First-principles data

formula  symmetry  method  net spin moment [μB per atom]
RuCoPtPd  Pmmm  DFT (r2SCAN)  1.16
KIrV₂O₈  C2/m  DFT (r2SCAN)  0.17